Calculated properties

[r2SCAN+rVV10] Ag2HgSI2 in Cmc21, (110) surface: surface energy = 0.2 J/m²